{"formula": "tin hafnium oxide SnHfO3", "sg": "R-3", "xc": "r2SCAN+rVV10", "cell volume (hexagonal axes, 30 atoms) [Å³]": 505.6}
{"formula": "CdPo", "sg": "F-43m", "xc": "DFT (r2SCAN)", "cell volume [Å³]": 307.8, "number of formula units Z": 4, "volume per atom [Å³]": 38.48}
{"formula": "cadmium zinc telluride Cd2ZnTe3", "sg": "P3m1", "xc": "DFT (r2SCAN)", "cell volume [Å³]": 196.3, "number of formula units Z": 1, "volume per atom [Å³]": 32.71}
{"formula": "lanthanum copper silicide La3Cu4Si4", "sg": "I-43m", "xc": "DFT (r2SCAN)", "remark": "doubtful: this method may have relaxed the cell to another structure than the given one", "cell volume [Å³]": 429.9, "number of formula units Z": 2, "volume per atom [Å³]": 19.54}
{"formula": "Sc-Fe-Ir-Ga compound Sc2FeIrGa4", "sg": "Amm2", "xc": "DFT (r2SCAN)", "cell volume (Z = 2) [Å³]": 262.1}
{"formula": "La3BiO4Se3", "sg": "Amm2", "xc": "DFT (r2SCAN)", "cell volume [Å³]": 458.5, "number of formula units Z": 2}
{"formula": "copper indium tungsten oxide CuIn2WO4", "sg": "P-1", "xc": "DFT (r2SCAN)", "cell volume (Z = 10) [Å³]": 1098}
{"formula": "Ni-Sn-In compound NiSnIn", "sg": "Imma", "xc": "r2SCAN+rVV10", "cell volume [Å³]": 234.0, "number of atoms in the cell": 12}
{"formula": "Rb3LuGe3O9", "sg": "P1", "xc": "DFT (r2SCAN)", "cell volume [Å³]": 271.4, "number of formula units Z": 1}
{"formula": "titanium platinum boride Ti5Pt2B8", "sg": "P-3m1", "xc": "DFT (r2SCAN)", "cell volume [Å³]": 150.2, "number of atoms in the cell": 15}
{"formula": "lutetium cobalt germanide LuCo6Ge6", "sg": "P6/mmm", "xc": "DFT (PBEsol)", "cell volume [Å³]": 170.3, "number of formula units Z": 1, "volume per atom [Å³]": 13.10}
{"formula": "ScGe2SbSe5", "sg": "P3m1", "xc": "r2SCAN+rVV10", "cell volume (9 atoms) [Å³]": 215.1}
{"formula": "RuCuAl4", "sg": "P3m1", "xc": "DFT (PBEsol)", "cell volume (Z = 1) [Å³]": 87.82, "volume per atom [Å³]": 14.64}
{"formula": "lithium gallium germanide LiGaGe", "sg": "F-43m", "xc": "r2SCAN+rVV10", "cell volume [Å³]": 208.2, "number of formula units Z": 4, "volume per atom [Å³]": 17.35}
{"formula": "lithium lead bromide Li2PbBr4", "sg": "C2/m", "xc": "DFT (PBEsol)", "cell volume (Z = 2) [Å³]": 408.8, "volume per atom [Å³]": 29.20}
{"formula": "Ti2Nb2C3Cl2", "sg": "P-3m1", "xc": "vdW-DF3-opt2", "cell volume (Z = 1) [Å³]": 120.3, "volume per atom [Å³]": 13.37}
{"formula": "Hf6PtSn", "sg": "P3", "xc": "PET-MAD-S 1.6 (machine-learned potential)", "cell volume [Å³]": 492.9, "number of atoms in the cell": 24}
{"formula": "manganese iron cobalt germanide MnFeCoGe", "sg": "F-43m", "xc": "DFT (PBEsol)", "cell volume (Z = 4) [Å³]": 179.9}
{"formula": "calcium lead zirconium oxide CaPbZr2O6", "sg": "P4mm", "xc": "SevenNet-0 (machine-learned potential)", "cell volume (10 atoms) [Å³]": 150.1, "volume per atom [Å³]": 15.01}
{"formula": "ZrTiSiGe", "sg": "P2_1/m", "xc": "PET-OMat-S (machine-learned potential)", "cell volume (8 atoms) [Å³]": 135.9}
{"formula": "ordered MoSi0.5Ge0.5", "sg": "Cmmm", "xc": "PET-OMat-S (machine-learned potential)", "cell volume [Å³]": 121.5, "number of atoms in the cell": 8, "volume per atom [Å³]": 15.19}
{"formula": "Ti-Nb-Mo-Al compound Ti3NbMoAl3", "sg": "P4mm", "xc": "SevenNet-l3i5 (machine-learned potential)", "remark": "doubtful: it relaxed to a cell whose proportions differ from the given one's by over 8%", "cell volume [Å³]": 131.3, "number of formula units Z": 1, "volume per atom [Å³]": 16.42}
{"formula": "scandium palladium boride ScPdB", "sg": "Cmmm", "xc": "DFT (r2SCAN)", "cell volume [Å³]": 637.0, "number of formula units Z": 16, "volume per atom [Å³]": 13.27}
{"formula": "Ca2Mg(CO3)3", "sg": "P31c", "xc": "r2SCAN+rVV10", "cell volume [Å³]": 333.0, "number of atoms in the cell": 30}
{"formula": "lanthanum iridium oxide La6IrO12", "sg": "R-3", "xc": "r2SCAN+D3(BJ)-ATM", "cell volume (hexagonal axes) [Å³]": 907.5, "number of formula units Z": 3, "volume per atom [Å³]": 15.92}
{"formula": "Sr-In-Ga compound SrIn6Ga2", "sg": "P4/mmm", "xc": "DFT (r2SCAN)", "cell volume [Å³]": 230.2, "number of formula units Z": 1}
{"formula": "monoclinic Fe4Al13", "xc": "B3LYP", "cell volume [Å³]": 1494, "number of atoms in the cell": 102}
{"formula": "Rh2Pd3", "sg": "R-3m", "xc": "DFT (r2SCAN)", "cell volume (hexagonal axes) [Å³]": 216.3, "number of atoms in the cell": 15, "volume per atom [Å³]": 14.42}
{"formula": "Au2InSnBi2", "sg": "R3m", "xc": "DFT (PBEsol)", "cell volume (hexagonal axes, Z = 3) [Å³]": 471.4}
{"formula": "lithium nickel chloride Li2NiCl4", "sg": "Cmmm", "xc": "DFT (PBEsol)", "cell volume (14 atoms) [Å³]": 251.7}
{"formula": "Cd31SnSe24S8", "sg": "Cm", "xc": "HSEsol", "cell volume [Å³]": 3475, "number of atoms in the cell": 128, "volume per atom [Å³]": 27.15}
{"formula": "CsLi2TeI", "sg": "I4mm", "xc": "DFT (r2SCAN)", "cell volume [Å³]": 341.2, "number of atoms in the cell": 10, "volume per atom [Å³]": 34.12}